tetragonal AcFrF4 (P4/mmm) by r²SCAN → volume of the conventional unit cell (Z = 1) 130.4 Å³
orthorhombic Ga3Fe14V7Ge4 (Immm) by r²SCAN → conventional cell volume 669.8 Å³, number of formula units Z 2
monoclinic I2O5 (Cc) by r²SCAN+D4 → cell volume (Z = 4) 455.3 Å³
H5AsCl2 (Imm2) by vdW-DF2 → volume of the conventional unit cell (Z = 2) 323.4 Å³
triclinic V4Sc11O25 (P1) by r²SCAN+U → unit cell volume 438.8 Å³, number of atoms in the cell 40, volume per atom 10.97 Å³
monoclinic Zn2Sn2AsBiSb2 (C2) by PET-MAD-S 1.6 (machine-learned potential) → unit cell volume (16 atoms) 487.7 Å³, volume per atom 30.48 Å³
orthorhombic Al2Mo3B12 (Cmmm) by r²SCAN → unit-cell volume 306.7 Å³, number of formula units Z 2, volume per atom 9.020 Å³
monoclinic In4TeSeS2 (Cm) by PET-MAD-S 1.6+D3(BJ) (machine-learned potential) → unit-cell volume 472.2 Å³, number of formula units Z 2
orthorhombic TiZrSiGe (Pmmm) by r²SCAN → unit cell volume (4 atoms) 68.38 Å³
geikielite (TiMgO3) (R-3) by PBEsol → unit cell volume (hexagonal axes) 306.1 Å³, number of atoms in the cell 30
tetragonal GaZn8Ti10Ge (I4/mmm) by r²SCAN+SOC → cell volume V (40 atoms) 608.6 Å³
orthorhombic CdBa2Te3 (Pnma) by r²SCAN → conventional cell volume (Z = 4) 919.5 Å³, volume per atom 38.31 Å³